We ran PBE on C15 TiCo2 (Fd-3m) and found that its volume of the unit cell (24 atoms) is 295.7 Å³.
We ran PBEsol on orthorhombic LiScBaSSe2 (#63) and found that its unit cell volume (24 atoms) is 540.9 Å³ and its volume per atom is 22.54 Å³.